First-principles data

BiLuO2S (space group P3m1); PBEsol; volumetric mass density 8.952 g/cc; mean NN distance 2.363 Å; lattice parameter a 3.794 Å; length of lattice vector c 6.667 Å; mean bond length between the Lu site and its 4 nearest neighbours 2.248 Å
TiAl4O8 (space group C2/m); r2SCAN; volumetric mass density 3.57 g/cc; energy above the convex hull of competing phases 21 meV per atom; cohesive energy 6.50 eV atom⁻¹
ScCu3O3 (space group P2221); r2SCAN; volumetric mass density 5.54 g/cc; energy above the convex hull of competing phases 78 meV per atom; cohesive energy 5.09 eV atom⁻¹
NASICON-type Li3Fe2P3O12; r2SCAN+U; volumetric mass density 3.07 g/cc; energy above the convex hull of competing phases 6 meV per atom